{"compound": "NaLi2MoF6", "space_group": "No. 148", "method": "GGA-PBEsol", "lowest Γ-point phonon frequency excluding acoustic modes (imaginary reported as negative) [cm-1]": 110.6}
{"compound": "CaMgNi4", "space_group": "F-43m", "method": "GGA-PBEsol", "lowest Γ-point phonon frequency excluding acoustic modes (imaginary reported as negative) [cm-1]": 151.0}